First-principles data

r2SCAN meta-GGA gives cubic GeSiO<sub>4</sub> in F-43m a unit cell volume of 450.0 Å³ and a number of formula units Z of 4.
r²SCAN+rVV10 predicts that rhombohedral cadmium carbodiimide in R-3m has a unit cell volume (hexagonal axes, Z = 3) of 156.4 Å³.
r2SCAN meta-GGA predicts that MnPt2 in C2/m has a unit cell volume (12 atoms) of 180.0 Å³.
DFT-LDA gives Na2GeN2 in C2/m a unit-cell volume (10 atoms) of 154.0 Å³.
PET-MAD-S 1.6 (machine-learned potential) gives Sc2Pd3Au4 in C2/m a cell volume V of 305.2 Å³ and a number of atoms in the cell of 18.
DFT (PBE) predicts that monoclinic BeB<sub>2</sub>O<sub>4</sub> in Pc has a volume of the unit cell of 100.9 Å³ and a number of atoms in the cell of 14.
DFT (PBE) gives tetragonal Pb<sub>2</sub>SnTiO<sub>6</sub> (lead tin titanium oxide) in P4/mmm a volume of the conventional unit cell of 132.6 Å³ and a number of formula units Z of 1.
DFT (PBEsol) predicts that FePd2Ga in P4/mmm has a cell volume V (Z = 1) of 55.03 Å³.
r²SCAN+rVV10 gives Ni3GaAs3 in Cm a cell volume V (Z = 2) of 204.8 Å³ and a volume per atom of 14.63 Å³.
BEEF-vdW gives rhombohedral Zn<sub>3</sub>C (zinc carbide) in R-3m a unit-cell volume (hexagonal axes) of 178.7 Å³, a number of atoms in the cell of 12 and a volume per atom of 14.89 Å³.
WC gives cubic Sc-Ag-In compound ScAg<sub>2</sub>In in Fm-3m a unit cell volume (16 atoms) of 298.9 Å³.
r²SCAN+rVV10 gives MnP-type PtGe in Pnma a cell volume of 129.8 Å³ and a number of atoms in the cell of 8.
rev-vdW-DF2 predicts that Sr4Sm4Ga3AlO16 in Cm has a volume of the conventional unit cell of 719.0 Å³, a number of atoms in the cell of 56 and a volume per atom of 12.84 Å³.
MACE-MPA-0 (machine-learned potential) predicts that skutterudite cobalt triarsenide has a unit cell volume (Z = 8) of 567.6 Å³.
r2SCAN meta-GGA gives rhombohedral Y-Ru-Ag compound Y<sub>4</sub>Ru<sub>2</sub>Ag in R-3m a unit cell volume (hexagonal axes, Z = 3) of 485.0 Å³.
r2SCAN meta-GGA predicts that trigonal Zr<sub>4</sub>Ga<sub>2</sub>CN in P-3m1 has a cell volume V of 132.5 Å³ and a number of formula units Z of 1.
r²SCAN+rVV10 predicts that monoclinic chromium(IV) fluoride in P2<sub>1</sub>/c has a volume of the conventional unit cell (Z = 2) of 114.9 Å³.
MS-PBEl gives In5PAs3Sb in Imm2 a volume of the conventional unit cell (20 atoms) of 593.3 Å³ and a volume per atom of 29.67 Å³.
r²SCAN+rVV10 gives Dy3Sb2Se in Immm a conventional cell volume of 326.9 Å³, a number of atoms in the cell of 12 and a volume per atom of 27.24 Å³.
r²SCAN+rVV10 gives triclinic KH<sub>2</sub>TeCl<sub>8</sub> in P-1 a unit-cell volume (Z = 1) of 320.8 Å³.
DFT (PBEsol) gives tetragonal nickel disilicide in I4/mmm a unit cell volume of 74.76 Å³ and a number of atoms in the cell of 6.
HSE06 hybrid DFT predicts that Cs3ScSiS5 in C2/m has a unit-cell volume of 1506 Å³ and a number of formula units Z of 4.
r2SCAN meta-GGA predicts that hexagonal Zr<sub>6</sub>NbN<sub>8</sub> (zirconium niobium nitride) in P6<sub>3</sub>/mmc has a volume of the conventional unit cell of 373.2 Å³ and a number of atoms in the cell of 30.
r2SCAN meta-GGA gives triclinic Cu<sub>3</sub>AsO<sub>6</sub> in P-1 a cell volume of 202.8 Å³ and a number of formula units Z of 2.